Simulation summary

vdW-DF3-opt1 predicts that GaAl3As4 (Amm2) has a unit-cell volume of 368.0 Å³, a number of formula units Z of 2 and a volume per atom of 23.00 Å³. r2SCAN meta-GGA gives BST 50/50 (Fm-3m, No. 225) a unit-cell volume (40 atoms) of 496.0 Å³. r2SCAN+U gives In2V2O7 (Fd-3m) a unit-cell volume of 953.9 Å³, a number of atoms in the cell of 88 and a volume per atom of 10.84 Å³. AM05 gives NiCaSiGe2 (I4mm, No. 107) a unit-cell volume (Z = 2) of 171.6 Å³. DFT (PBEsol) predicts that NiAs-type titanium monosulphide has a unit-cell volume of 57.11 Å³ and a number of atoms in the cell of 4. r2SCAN+rVV10 gives BaTlOBr (P2_1/m, No. 11) a unit-cell volume of 218.7 Å³ and a number of atoms in the cell of 8. r2SCAN+rVV10 gives intermetallic RhNi3 (I4/mmm, No. 139) a unit-cell volume (8 atoms) of 91.12 Å³ and a volume per atom of 11.39 Å³. r2SCAN meta-GGA gives TlSr2ScV2O10 (P-1) a unit-cell volume (Z = 1) of 231.5 Å³.